At the PET-OMAD-S (machine-learned potential) level, orthorhombic-I HfO2 shows a cell volume V (Z = 8) of 260.3 Å³ and a volume per atom of 10.85 Å³.
According to rev-vdW-DF2, rhombohedral InBN2 (space group R32) has a unit cell volume (hexagonal axes) of 463.1 Å³ and a number of atoms in the cell of 36.